According to r²SCAN+rVV10, TbPm2Cs3Se6 (space group C2/m, monoclinic) (remark: 4f levels left out) has a convex hull distance ΔE_hull of 2 meV atom⁻¹ and a mass density of 5.52 g/cm³.
At the r²SCAN+SOC level, electrons in the conduction band of ordered GeSe0.25S0.75 (space group P-1, triclinic) shows a thermoelectric power at room temperature and a carrier density of 1e+18 cm⁻³ of -526 μV K⁻¹, a thermoelectric power at room temperature and a carrier density of 1e+19 cm⁻³ of -336 μV K⁻¹, a thermoelectric power at room temperature and a carrier density of 1e+20 cm⁻³ of -180 μV K⁻¹ and a thermoelectric power at room temperature and a carrier density of 1e+21 cm⁻³ of -50 μV K⁻¹.
At the HSE06 level, Mn_i diffusion in zinc-blende ZnS (q = +2, unpaired electrons: 5) (remark: this method missed its lab check) shows an E_m (3D) of 0.86 eV.
At the r²SCAN+rVV10 level, AgNiCo2Mo4 (space group Pmm2, orthorhombic) shows a calculated E_g of 0.0 eV.
According to r²SCAN+U, VZnTl2F6 (space group Fm-3m, cubic) has an average electron effective mass of 0.46 m₀.
At the r²SCAN level, ZrTi2Au (space group Ama2) shows a DOS at the Fermi level (SOC included) of 0.70 per eV per atom.
At the r²SCAN level, InMgLa2N (space group P4/mmm, tetragonal) shows a (ρλ)_max (worst transport axis) of 47.6 ×10⁻¹⁶ Ω m².
According to r²SCAN, Rh2NiY (space group R-3m, rhombohedral) has an Y 4d PDOS at E_F (states/eV/Y atom) of 0.25, a Ni 3d PDOS at E_F (states/eV/Ni atom) of 0.62 and a Rh 4d PDOS at E_F (states/eV/Rh atom) of 0.65.
At the r²SCAN level, the (010) surface of Zn2BeO3 (space group Imm2) (ending in Zn over O, from the bulk band edges) shows a surface IP of 6.1 eV.
At the LDA level, AuLaO3 (space group Ama2, orthorhombic) shows an average electron effective mass of 2.79 m₀.
According to PBE0, the tin-fluorine pair (Sn_Hf–F_i) in monoclinic hafnia (remark: Sn_Hf–F_i can rearrange into a lower defect) has a (0/-1) level relative to the valence band maximum of 1.57 eV and a (-1/-3) level relative to the valence band maximum of 4.90 eV.
At the r²SCAN level, Sn2InCo (space group C2/m, monoclinic) shows a volume per atom of 21 Å3/atom.
At the r²SCAN level, In3Ba8 (space group Pm-3m, cubic) shows a lightness in the CIE L*a*b* color space of 66, a colour parameter a* of 7, a CIELAB b* (+ yellow, − blue) of 0.00 and a chroma (C*_ab) of 7.
According to r²SCAN shifted to the HSE06 gap, Rb2PbCuF6 (space group I4/m) has a refractive index n (λ → ∞) of 1.59, a high-frequency dielectric constant ε_∞ of 2.52, an index of refraction at 589 nm of 1.61, a static electronic birefringence of 0.044, a 589 nm birefringence of 0.056 and a reciprocal dispersive power of 35.
At the HSE06+SOC level, electrons in the conduction band of Hg3SiS2F6 (space group P-3m1, trigonal) shows a highest power factor normalised by the relaxation time at room temperature of 3.6 ×10¹⁰ W/(m K² s), a highest power factor normalised by the relaxation time at 600 K of 9.6 ×10¹⁰ W/(m K² s) and a highest power factor normalised by the relaxation time at 900 K of 16 ×10¹⁰ W/(m K² s).
At the r²SCAN+U level, Rb2Co(SeO4)2·6H2O (space group P21/c) shows an elastic tensor component C46 of 0.2 GPa.
At the r²SCAN level, Au3AsS4 (space group Pmn21) (remark: doubtful: the gap is so narrow that the bands may be inverted) shows an average electron effective mass of 1.17 m₀.
According to a learned potential, amorphous Ga0.1Ge0.05Sb0.05Te0.8 has a ρ of 5.595 g/cm³, a number density n of 28.367 atoms/nm³ and a ⟨CN⟩ of 2.671.
According to LDA, gamma-silicon nitride has a calculated lowest direct band-gap energy E_dir of 3.315 eV. Experiment gives it a band gap of 4.8 eV (c (cubic)).
At the r²SCAN level, SnMn2CuO6 (space group R3, rhombohedral) shows an E_form of -1.7 eV per atom.
At the SevenNet-l3i5 (machine-learned potential) level, Au4Hf (space group I4/mmm, tetragonal) shows a G_H of 11.43 GPa, a VRH Young's modulus of 33.26 GPa, a C11 of 119.4 GPa, a C12 of 117.1 GPa, a C13 of 118.0 GPa and a C33 of 214.6 GPa.
According to r²SCAN, WTiF6 (space group P-1, triclinic) (remark: the magnetic order is undecided) has a maximum magnetic moment on an individual atom of 1.41 μ_B, a saturation magnetisation μ_0M_s of 0.42 T and an energy of the lowest non-ferromagnetic order relative to the ferromagnetic state of 0.0 meV per magnetic atom.
According to r²SCAN, cubic zirconium oxysulfide has a magnetic moment per atom of 0.0 μB/atom.
At the strained cells' stresses (r²SCAN+rVV10) level, rhombohedral arsenic tritelluride (temperature: 300, bands: hse06, carriers: holes, doping: 19) shows a longitudinal elastic stiffness given to AMSET of 64 GPa.